compound, symmetry, system, method, remark, linear specific heat coefficient γ [mJ/(mol K²)]
RhNi₂Mg₃, P4/mmm, -, PBEsol+DMFT, -, 6.582
ScCo2Cd, C2/m, -, PBEsol+DMFT, -, 20.084
Nb₄VSn₂, R-3m, "(10-11) facet, 8.0 Å thick", PBEsol+DMFT, -, 25.368
RuCuAl₂, Cmme, -, PBEsol+DMFT, -, 5.788
alpha-TiCu₄, -, -, PBEsol+DMFT, -, 7.125
V2Ga, Fmmm, -, PBEsol+DMFT, -, 8.562
Y₃NiGa₃Si₂, P-62m, "(10-10) facet, 5.9 Å thick", PBEsol+DMFT, -, 7.011
ZrNb2ReS8, P3m1, -1.6% biaxial strain in the (0001) plane, PBEsol+DMFT, "doubtful: the k-mesh, or the interpolation on it, may be too coarse", 19.28